First-principles data

GeS/HfS<sub>2</sub> bilayer
functional: r2SCAN+rVV10 with HSE06 band edges
remark: this method failed a lab check: barrier for holes
hole barrier from the lower sheet into the upper: -1.225 eV

HfNCl/PtTeS bilayer
functional: r2SCAN+rVV10 with HSE06 band edges
remark: this method failed a lab check: barrier for holes
hole barrier from the lower sheet into the upper: 0.949 eV